DFT results

Formula & Symmetry & Theory & Result \\
\hline
V2TcSi & P42/mmc & DFT (r2SCAN) & magnetic moment 0.00 μB/formula unit \\
GaCoPt$_{2}$ & I4/mmm & OFR2 & total magnetic moment 2.1 μB/formula unit \\
WGdB$_{3}$ & P2$_{1}$/m & DFT-PBE & magnetic moment 0.00 μB/formula unit \\
AuBaAs & P6$_{3}$/mmc & DFT (r2SCAN) & net moment per formula unit 0.00 μB \\